compound  space group  case  functional  remark  result
SbS  P-3m1  electrons  HSE06 + SOC  -  Seebeck coefficient at 300 K (doping 1e+18 per cm³) -80 μV/K; Seebeck coefficient at 300 K (doping 1e+19 per cm³) -102 μV/K; Seebeck coefficient at 300 K (doping 1e+20 per cm³) -15 μV/K
Nb4TiCN4  P-6m2  -  PET-OMat-S (machine-learned potential)  -  volume 11 Å³ per atom
Al2P2SeS5  Cm  -  MN15  -  calculated band gap 3.5 eV
Ga2TaSbO8  Cmmm  (010) facet, terminated by 2 O, with Ga2TaSbO4 beneath, from the bulk band edges  HSE06 hybrid DFT  -  surface electron affinity 5.0 eV
K3BiCd2O6  C2/m  -  r2SCAN meta-GGA  -  mean electron mass 0.42 electron masses
Zr3TiN  Pm-3m  -  r2SCAN meta-GGA  -  elastic constant (C11) 230 GPa; elastic constant (C12) 95.8 GPa; elastic constant (C44) 88.6 GPa
dicesium trisulfide  Cmc2_1  -  r2SCAN + SOC  The undoped crystal's own electrons and holes change the coefficient by 10 μV/K or more up to 10¹⁸ per cm³ at 900 K, and the second set's often at heavier doping and lower temperature too. Those values hang on the gap, and on giving electrons and holes the same relaxation time. r2SCAN usually makes a gap too narrow. HSE06 gives these bands a gap of 2.41 eV; The holes are so heavy that they may hop rather than move in bands, which the calculation assumes  undoped Seebeck coefficient with scattering by density of states (900 K) -934 μV/K
Hf2Zn2Ga  Cmmm  -  r2SCAN meta-GGA  -  field gradient Vzz (Hf) -18.7 ×10²¹ V/m²; field gradient's asymmetry (Hf) 0.31; quadrupole coupling size (Hf) 1523 MHz; highest NQR line (Hf) 323 MHz; field gradient Vzz (Zn) 3.26 ×10²¹ V/m²; field gradient's asymmetry (Zn) 0.99